DFT results

[r²SCAN] YScRhZn (space group F-43m, #216): imaginary part of the interband dielectric function at 3 eV = 8.5, imaginary part of the interband dielectric function at 5 eV = 9.1